Task: estimate the r²SCAN result for Ga2Sn in I4/mmm.
Answer: real part of the dielectric constant at a wavelength of 633 nm -53 and imaginary part of the dielectric function at 633 nm 21

Task: estimate the r2SCAN+rVV10 result for RbHgCl$_{2}$F in P2$_{1}$/m.
Answer: electron effective mass along the b axis 0.50 m_e, electron mass 16° off the [101] direction 0.53 m_e and electron mass 9° off the [10$\bar{1}$] direction 0.73 m_e

Task: estimate the r²SCAN result for Pt7Ag5 in Pmm2.
Answer: Fermi-level DOS including spin-orbit effects 0.71 per eV per atom

Q: What does GGA-PBEsol give for a freestanding sheet of CrPS$_{4}$?
A: The a is 7.163 Å, the cell parameter along the b axis is 10.79 Å, the mean nearest-neighbour (NN) spacing is 2.107 Å and the vertical distance between the top and bottom atoms is 3.629 Å.

Task: estimate the r²SCAN result for LaGa2Ge in P4/mmm.
Answer: g(E$_{F}$) 0.46 per eV per atom

In the lab, SiTe (amorphous) shows an optical gap of 1.24 eV (mobility edge to mobility edge transition, pump-probe reflectivity).
Q: What does HSE06+D3 give for SiTe in R3m?
A: The computed bandgap is 0.00 eV.

Q: What does r2SCAN+rVV10 give for C$_{18}$H$_{8}$CuF$_{4}$N$_{2}$O$_{4}$ in P$\bar{1}$?
A: The single-crystal elastic constant C11 is 34.9 GPa, the single-crystal elastic constant C12 is 24.5 GPa, the single-crystal elastic constant C13 is 15.0 GPa, the single-crystal elastic constant C22 is 29.3 GPa, the single-crystal elastic constant C23 is 13.0 GPa and the single-crystal elastic constant C33 is 19.0 GPa.

Task: estimate the r²SCAN result for CsSrHgF$_{6}$ in Imma.
Answer: cell volume per atom 19.5 A^3/atom

Task: estimate the HSEsol result for Cd$_{2}$Ru$_{3}$O$_{8}$ in C2/m (remark: doubtful).
Answer: cell volume per atom 11.7 A^3/atom

Q: What does r2SCAN+U give for Li$_{2}$CeYF$_{8}$ in I$\bar{4}$?
A: The average Li Bader charge is 0.92 e, the average Ce Bader charge is 2.36 e, the average Y Bader charge is 2.41 e and the average F Bader charge is -0.83 e.

Task: estimate the LDA result for a freestanding sheet of ScOBr in Pmmn (2L).
Answer: valence band maximum below the vacuum level 7.42 eV

Q: What does r2SCAN+rVV10 give for ordered Hg$_{0.5}$Zn$_{0.5}$Te in Pmn2$_{1}$?
A: The electron effective mass along the b axis is 0.055 m_e, the m$_{e}$* along a is 0.056 m_e and the m$_{e}$* along c is 0.063 m_e.